Computed values

Formula & Space group & Theory & Total spin moment per formula unit [μB] \\
\hline
NaTl2FeCl6 & Fm-3m & r2SCAN+rVV10 & 0.00 \\